1. Na3AsO3S [R3c]: r²SCAN + SOC r2SCAN gap with the coupling 3.89 eV